DFT results

PbFe$_{2}$Te$_{4}$ (C2/m) was studied in r²SCAN+rVV10, where its density ρ equals 6.38 g/cm^3 and its cohesive energy per atom equals 3.36 eV/atom. CaSc$_{2}$O$_{4}$ (calcium scandate) (Cmcm) (gap: HSE06, wavelength: 589, thickness: 500) was studied in r²SCAN with independent particles and HSE06's gap, where absorption reaches 1 per μm (remark: by direct transitions alone, 0.55 eV above the indirect gap), where its photon energy at which the absorption coefficient reaches 1 μm⁻¹ equals 5.04 eV. GaAl$_{2}$AsSb$_{2}$ (Cm) was studied in r2SCAN, where its average electron effective mass equals 0.20 m_e. Within PBE, Tl$_{2}$Bi$_{2}$TeSe$_{3}$ (Cm) is found to have a volume per atom of 32.0 Å3/atom. Ca$_{2}$RhH$_{4}$ (I4/mmm) was studied in r2SCAN, where its net magnetic moment μ equals 0.00 Bohr magnetons per atom. Within PBEsol, NiZnSn2 (P-3m1) is found to have an incompressibility of 88 GPa. Within r2SCAN, CsCu$_{2}$S$_{2}$ (I4/mmm) is found to have an intrinsic resistivity at 300 K of 51.0 μΩ·cm. elpasolite-type Cs$_{2}$AgInF$_{6}$ was studied in HSE06, where its ΔE$_{f}$ equals -2.50 eV/atom.